DFT results

* AgZnFeF6 [P-31c]: HSE06 calculated minimum direct band gap 3.32 eV